First-principles data

SrMnCl₄ (P2/m) by HSE06 hybrid DFT -> magnetic moment per atom 0.83 μB per atom
Zr3CuO (Cmcm) by r2SCAN+rVV10 -> magnetic moment per atom 0.00 μB per atom
ZrNF (P2₁/c) by HSE06 hybrid DFT -> magnetic moment per atom 0.00 μB per atom
MnTe3 (P21/c) by r2SCAN+rVV10 -> magnetic moment per atom 0.00 μB per atom
Co₃S₄ (C2/m) by r2SCAN meta-GGA -> magnetic moment per atom 0.00 μB per atom
Sc₉S₂ (Cmc2₁) by r2SCAN meta-GGA -> magnetic moment per atom 0.00 μB per atom
RbGdZnS₃ (Cmcm) by r2SCAN+rVV10 -> magnetic moment per atom 0.00 μB per atom
Ag2In2GeS6 (Cc) by r2SCAN+rVV10 -> magnetic moment per atom 0.00 μB per atom